Q: What does r²SCAN+rVV10 give for Li3La2NpSe6 [C2/m]?
A: The heat of formation is -1.87 eV per atom.

Q: What does DFT-r2SCAN give for Gd2Si2O7 [C2/m] (600 K)?
A: The κ_L,a is 4.1 W/m-K, the LTC along the b-axis is 2.1 W/m-K and the κ_L along c is 2.9 W/m-K.